Computed values

[PBEsol + spin-orbit coupling] BiHf4AsP2 in P-6m2, no. 187: plasma energy (a) = 2.3 eV, plasma energy (c) = 1.5 eV
[r2SCAN meta-GGA] Nb3Hf8RbN12 in P-6m2, no. 187: shear modulus = 131 GPa, Young's modulus = 332 GPa
[r²SCAN+U] MnZnP2O7 in P-1, no. 2: hole mass (along [1−10]) = 5.6 m_e
[G0W0 with spin-orbit coupling] ZnMg3Se4 in Pmn21, no. 31: calculated band gap = 4.1 eV
[PBE0] ZnGaInO4 in P2/m, no. 10, F_O-W_In pair, atomically ordered alloy (remark: F_O–W_In(+4) may not be converged; W_In(+3) may not be converged): binding energy (positive if they attract) (F_O(+1) + W_In(+3) → F_O–W_In(+4)) = -0.92 eV
[r2SCAN meta-GGA] non-crystalline Al2MgO4, W_Al center, ⟨…⟩ over sites (remark: the same calculation in HSE06 failed its lab check; a learned potential made the glass): transition level above valence band (+3/+2) = 1.16 eV, transition level above valence band (+2/+1) = 2.16 eV, transition level above valence band (+1/0) = 3.00 eV, transition level above valence band (0/-1) = 3.85 eV
[r2SCAN meta-GGA] Ru2MgLaGe2 in P4mm, no. 99: mean Bader charge (La) = 1.43 e, mean Bader charge (Mg) = 1.48 e, mean Bader charge (Ru) = -0.81 e, mean Bader charge (Ge) = -0.64 e
[r²SCAN with HSE06 band edges] Ca2HfO4 in Pbam, interstitial Ca, in the growth that favours it most (remark: further charges may be stable): formation energy with Fermi level at valence band top (charge +2) = -4.43 eV, formation energy with Fermi level at valence band top (charge 0) = 5.33 eV
[r2SCAN meta-GGA] alpha-SnO in P4/nmm, no. 129, F_O-K_Sn pair: lowest energy found relative to the nearest pair (charge 0, 4.24 Å apart) = 0.41 eV, lowest energy found relative to the nearest pair (charge 0, 4.41 Å apart) = 0.24 eV
[r²SCAN+U] CeYbP2O8 in C2, no. 5: formation energy = -3.2 eV per atom
[HSE06 + spin-orbit coupling] Mg6GeO8 in Fm-3m, no. 225, electrons: Seebeck coefficient at 300 K (doping 1e+18 per cm³) = -366 μV/K, Seebeck coefficient at 300 K (doping 1e+19 per cm³) = -179 μV/K, Seebeck coefficient at 300 K (doping 1e+20 per cm³) = -51 μV/K
[r2SCAN meta-GGA] Al6Cu2Ni in Immm, no. 71 (remark: metallic, and in good metals electrons carry most of the heat): bulk over shear modulus = 1.85, longitudinal sound speed = 6.79 km/s, transverse sound speed = 3.80 km/s, mean sound speed = 4.23 km/s, Debye temperature = 506 K, minimum lattice thermal conductivity = 1.3 W/(m K)